Computed values

* Hf2RuZn (P4/mmm): DFT (r2SCAN) intraband plasma frequency 3.17 eV, √⟨v_F²⟩ 5.03 ×10⁵ m/s, ρλ 26.8 ×10⁻¹⁶ Ω m², lowest plasma frequency ω$_p$ 2.94 eV, largest principal plasma frequency 3.57 eV, ρ$_{0λ}$ along the best axis 24.2 ×10⁻¹⁶ Ω m²
* SbSBr (Pnma, No. 62): r2SCAN+rVV10 ΔE$_{hull}$ 0.0 meV atom⁻¹, energy of cohesion 2.97 eV atom⁻¹, crystal density 4.83 g/cc, formation energy per atom including spin-orbit coupling -0.507 eV atom⁻¹ [lab value: density = 4.94 g/cm³ (298 K, X-ray)]